According to PET-MAD-S 1.6 (machine-learned potential), As2Bi5In7 (R3m) has a volume of the conventional unit cell (hexagonal axes) of 1485 Å³ and a number of formula units Z of 3.

According to optB88-vdW, CP4Si2 (Aea2) has a volume of the unit cell of 596.3 Å³ and a number of atoms in the cell of 28.

According to DFT (PBEsol), Al4AuCa2Pt5 (Cmmm) has a cell volume (Z = 2) of 424.1 Å³ and a volume per atom of 17.67 Å³.

According to DFT (PBEsol), Ge7Si2C (R3m) has a unit-cell volume (hexagonal axes, 30 atoms) of 597.3 Å³.

According to MACE-MPA-0 (machine-learned potential), Al4As2NP (Pm) has a unit cell volume of 150.9 Å³, a number of formula units Z of 1 and a volume per atom of 18.86 Å³.

According to MEAM (force field), Pt3Al (Pm-3m) has a unit cell volume of 57.93 Å³ and a number of atoms in the cell of 4.

According to r²SCAN+rVV10, gamma-BaAlF5 (P21) has a unit-cell volume (Z = 4) of 367.1 Å³.

According to r2SCAN meta-GGA, Al3Ni5 (Pbam) has a unit-cell volume (16 atoms) of 181.4 Å³ and a volume per atom of 11.34 Å³.

According to DFT (PBE), NbP2Ta (Imm2) has a conventional cell volume (8 atoms) of 127.6 Å³.

At the DFT (PBE) level, Co2InNd2 (Pbam) shows a unit cell volume of 217.4 Å³ and a number of formula units Z of 2.

According to MS1, CuNiSb (F-43m) has a unit-cell volume of 189.6 Å³, a number of atoms in the cell of 12 and a volume per atom of 15.80 Å³.

At the DFT (PBEsol) level, BGa2P2Sb (F222) shows a unit cell volume of 461.8 Å³, a number of formula units Z of 4 and a volume per atom of 19.24 Å³.

According to DFT (PBE), Y5Al2N7 (R-3m) has a volume of the unit cell (hexagonal axes) of 544.8 Å³ and a number of formula units Z of 3.

According to PBE+D3(BJ), CuO4Sn3 (P4mm) (remark: not the ground state) has a unit cell volume (8 atoms) of 135.7 Å³.

At the r2SCAN meta-GGA level, B2 nitinol (Pm-3m) shows a conventional cell volume of 26.75 Å³ and a number of atoms in the cell of 2.

According to DFT-LDA, tin carbide (Imm2) has a cell volume of 208.7 Å³ and a number of formula units Z of 6.